According to PBE, GeNiRuSi (P2_1, monoclinic) has a cell volume V of 104.4 Å³ and a number of atoms in the cell of 8.

At the r2SCAN level, Al2As3Ga (Cc, monoclinic) shows a unit cell volume of 548.4 Å³, a number of formula units Z of 4 and a volume per atom of 22.85 Å³.

At the AM05 level, AgCuMg (P4/nmm, tetragonal) shows a unit cell volume of 93.39 Å³ and a number of formula units Z of 2.

According to r2SCAN+U+rVV10, Cu18O19 (P1, triclinic) has a cell volume (Z = 1) of 380.7 Å³ and a volume per atom of 10.29 Å³.

According to r2SCAN+rVV10, As2S3 (arsenious sulfide) (C2/c, monoclinic) has a unit cell volume (20 atoms) of 497.0 Å³.

According to r2SCAN+rVV10, As4Hg3I2O12 (C2/m, monoclinic) has a unit cell volume of 664.0 Å³ and a number of formula units Z of 2.

At the MACE-MPA-0 (machine-learned potential) level, Ge5Si (P3m1, trigonal) shows a unit cell volume (6 atoms) of 136.7 Å³.

At the MACE-MPA-0 (machine-learned potential) level, Cu4NaO2S2 (P3m1, trigonal) shows a cell volume V (9 atoms) of 129.6 Å³ and a volume per atom of 14.40 Å³.

According to PET-OMAD-S (machine-learned potential), Tl2SiF6 (thallium fluorosilicate) (Fm-3m, cubic) has a volume of the conventional unit cell (36 atoms) of 597.8 Å³.

At the r2SCAN+rVV10 level, AgHfInTe3 (Cmcm, orthorhombic) shows a cell volume of 676.1 Å³, a number of atoms in the cell of 24 and a volume per atom of 28.17 Å³.

At the HSEsol level, Sn4PbGeSi2 (Cm) shows a volume of the unit cell (16 atoms) of 463.5 Å³.

According to r2SCAN, Fe2O6Ti (P3, trigonal) has a volume of the unit cell (Z = 1) of 87.84 Å³.

At the r2SCAN level, LaNRhSi (P4/nmm, tetragonal) shows a unit-cell volume of 131.5 Å³ and a number of atoms in the cell of 8.

At the PET-OMAD-S (machine-learned potential) level, Ti2MoGe6 (C222) shows a cell volume of 273.8 Å³, a number of formula units Z of 2 and a volume per atom of 15.21 Å³.

At the r2SCANh level, KY(CO3)2 (P-6) shows a unit cell volume of 141.4 Å³ and a number of atoms in the cell of 10.

At the r2SCAN level, Pt3Cu4 (R3m) shows a unit cell volume (hexagonal axes) of 281.7 Å³ and a number of atoms in the cell of 21.